First-principles data

When Co3Al2Si3O12 garnet is calculated with HSE06+D3 (remark: D3 may have made this false), the unit cell volume (Z = 8) is 1469 Å³.
We ran vdW-DF3-opt2 on Bi2O2Se (I4/mmm, No. 139) and found that its volume of the unit cell is 186.7 Å³ and its number of atoms in the cell is 10.
We ran r2SCANh on LaCO (C2/m) and found that its volume of the conventional unit cell (12 atoms) is 207.0 Å³.
We ran DFT-r2SCAN on NbAuSn2 (Imma, No. 74) and found that its unit cell volume is 1398 Å³, its number of atoms in the cell is 64 and its volume per atom is 21.85 Å³.
We ran DFT-r2SCAN on Y4Mg3Zn (P4/mmm, No. 123) and found that its unit cell volume is 211.1 Å³ and its number of formula units Z is 1.
When ordered Na0.75Li0.25Cl (P-43m, No. 215) is calculated with DFT-PBE, the conventional cell volume is 222.5 Å³ and the number of atoms in the cell is 8.
When HfZrTi2O8 (P422, No. 89) is calculated with DFT-r2SCAN, the conventional cell volume (12 atoms) is 125.3 Å³ and the volume per atom is 10.44 Å³.
We ran DFT-r2SCAN on Hg4Cd30Te (P3, No. 143) and found that its unit cell volume is 819.4 Å³ and its number of atoms in the cell is 35.